Simulation summary

formula, space group, system, functional, remark, result, measured
InZnAsTe, "R3m, no. 160", V_{Zn} center, r2SCAN+rVV10 with HSE06 band edges, -, (1-/0) level relative to the valence band maximum 0.04 eV; (1-/0) level's depth below the conduction band minimum 0.98 eV; (2-/1-) level relative to the valence band maximum 0.14 eV; (2-/1-) level's depth below the conduction band minimum 0.87 eV, -
HgAgGe2O6, "C2/c, no. 15", -, r2SCAN, -, V/N 13.9 Å³ per atom, -
GaCuPtNi, "Pmmm, no. 47", -, PBEsol + SOC, -, bulk resistivity at room temperature 13.0 μΩ·cm, -
Pd9NbMg2, "P4/mmm, no. 123", -, r2SCAN, -, orbital-resolved DOS at E_F for Nb 4d (eV⁻¹ per Nb atom) 0.65; orbital-resolved DOS at E_F for Pd 4d (eV⁻¹ per Pd atom) 0.61, -
C9H17NO2, P-1, -, r2SCAN+rVV10, -, conduction-band effective mass 3.80 m_0, -
4H-carborundum, -, Cl_{C}-As_{Si} pair, HSE06, As_Si–Cl_C(+4) may not be converged, total magnetisation (charge state +4) 0 μB, -
AlTa4B10, "P6/mmm, no. 191", "Ti_{Ta} center (site 1 of 2), 6.25% Ti", HSE06, -, N(E) within ~0.4 eV of E_F 0.210 states/eV per atom, -
CuScCaS3, "Cmcm, no. 63", "Sb_{S} center (5-fold site), 1 in 18", vdW-DF2, -, calculated largest eigenvalue gap in the neighborhood of the Fermi level 0.665 eV; calculated ε(lowest unoccupied) − ε(highest occupied) 0.000 eV, -
ZnIr2Rh9, "P4/mmm, no. 123", -, r2SCAN, -, N(E_F) including spin-orbit coupling 1.05 per eV per atom; cohesive energy with SOC 5.20 eV atom⁻¹, -
CaGa2O4 (monocalcium gallate), "Pna2_1, no. 33", "Li_{Ca} center, site 4a at 0.18 0.49 0.05", r2SCAN with HSE06 band edges, -, number of unpaired electrons in the +3 charge state 0.00; number of unpaired electrons in the 0 charge state 1; number of unpaired electrons in the -1 charge state 0.00, -
LaPd3 deposited on AlP(001), -, -, r2SCAN, -, specific interfacial energy 0.34 J/m^2, -
ordered InSb0.75As0.25, "P-43m, no. 215", -, QSGW, -, lowest direct quasiparticle bandgap at the QSGW level 0.29 eV, -
InSiS3, -, "neutral Si-on-In antisite in a sheet, 30-atom cell", v2-sregTM, -, calculated largest eigenvalue gap in the neighborhood of the Fermi level 1.253 eV; calculated ε(lowest unoccupied) − ε(highest occupied) 0.185 eV, -
CoNiAgF6, "C2/c, no. 15", -, r2SCAN+U, -, net spin moment 0.00 μB per atom, -
ZnSr2BaO4, "Cmcm, no. 63", -, HSE06, -, clamped-ion dielectric permittivity ε(∞) 3.57; optical refractive index 1.89; refractive index anisotropy (Δn) 0.047; R (below E_g) 0.095; electronic dipole polarizability 14.7 Å³ per formula unit, -
InAs–AlSb heterointerface grown on AlAs0.25Sb0.75(001), -, -, HSE06 + SOC, -, conduction band offset ΔE_c (positive if lower in the first layer) 1.29 eV; valence band offset ΔE_v (positive if lower in the second layer) -0.250 eV; calculated band gap of the first layer 0.307 eV; calculated band gap of the second layer 1.34 eV, "the interface of AlSb with InAs: conduction band offset 1.35 eV (in size), valence band offset 0.13 eV (AlSb's edge is the higher, (001) face)"
MoTaN, "P4/nmm, no. 129", -, revTPSS, -, crystal density 13.15 g/cm³; density of states at the Fermi level 0.24 per eV per atom, -
AlCu2Ni6Ca3, "R-3m, no. 166", -, r2SCAN, -, real dielectric function ε_1(633 nm) -8.8; dielectric loss factor ε″ at 633 nm wavelength 18, -
Ge2Se3S, Cm, -, r2SCAN+rVV10, elastically unstable, elastic stiffness constant C11 24.2 GPa; elastic stiffness constant C12 4.0 GPa; elastic stiffness constant C13 0.9 GPa; elastic stiffness constant C22 110 GPa; elastic stiffness constant C23 0.3 GPa; elastic stiffness constant C33 23.5 GPa, -
La2SrTe4, "I-42d, no. 122", -, r2SCAN+rVV10, -, first-neighbor distance r(La–Te) 3.25 Å; first-neighbor distance r(Sr–Te) 3.30 Å, -
W(110) on a Mg-terminated KMgF3(001) substrate, -, -, r2SCAN+rVV10, this method failed a lab check: a work of adhesion's change between two substrates, work of separation (WoS) 0.57 J/m^2; work of adhesion (lesser of the work of separation and twice the metal surface energy) 0.57 J/m^2; Young–Dupré contact angle 149 deg, -
PdBr2, C2/c, -, r2SCAN+rVV10, -, shear modulus μ 7.1 GPa; Young's modulus 18.6 GPa; Poisson's ratio 0.31; crystal density 5.50 g/cm³; bulk modulus of elasticity 15.4 GPa; universal elastic anisotropy index 2.3, PdBr2 (amorphous): density 5.173 g/cm³ (288 K)
Au5Cu4Pd, "P4/mmm, no. 123", -, r2SCAN, -, "ε″ (interband, 0.5 eV) 71; ε″ (interband, 0.75 eV) 24; ε″ (interband, 1 eV) 14; ε″ (interband, 1.25 eV) 11; ε″ (interband, 1.5 eV) 9.4; ε″ (interband, 2 eV) 9.2", -
Sc2Te3 (scandium sesquitelluride), "R-3, no. 148", "(11-20) face, 7.0 Å film", HSEsol, -, calculated energy band gap 1.72 eV, -
IrAl7, Pmmm, -, PET-OMAD-S (machine-learned potential), -, softest optical mode frequency at q = 0 (negative if unstable) 82.97 cm⁻¹, -
Mg5Te4Se, P3m1, -, r2SCAN + SOC, -, VB spin splitting 0.00 meV; spin-orbit-induced spin splitting in the conduction band 0.00 meV, -
La2PdCuGe4, Amm2, -, r2SCAN, -, shear modulus μ 44.4 GPa; Young's modulus 115 GPa; Poisson's ratio 0.29; crystal density 7.42 g/cm³; bulk modulus of elasticity 91.3 GPa; universal elastic anisotropy index 0.26, -
ordered Cs2S0.5Se0.5, "R-3m, no. 166", -, r2SCAN, -, softest optical mode frequency at q = 0 (negative if unstable) 33.32 cm⁻¹; directionally averaged lattice thermal conductivity κ_L at 300 K 1.042 W/m·K; lattice contribution to the thermal conductivity normal to the c axis at 300 K 1.026 W/m·K; lattice thermal conductivity in the c direction at 300 K 1.076 W/m·K; direction-averaged lattice contribution to the thermal conductivity at 300 K with every element isotopically pure 1.043 W/m·K, -
IrInSe3, "C2, no. 5", -, r2SCAN+rVV10, -, ΔE_hull 63 meV per atom; atomization energy per atom 4.13 eV atom⁻¹; crystal density 7.64 g/cm³; formation energy with SOC -0.460 eV atom⁻¹, -
amorphous Ti20.8Zr9.7Mg4.2O65.3, -, -, r2SCAN, a learned potential made the glass, static relative permittivity 24.861, -
Ga2Ni6Tb3, "Im-3m, no. 229", -, r2SCAN, -, "ε″ (interband, 3 eV) 11; ε″ (interband, 5 eV) 7.2", -
cuprite (red copper oxide), -, H_{i}-V_{Cu} pair, HSE06, shallow levels aren't counted, charge state with the lowest formation energy at every E_F in the gap 0 e, -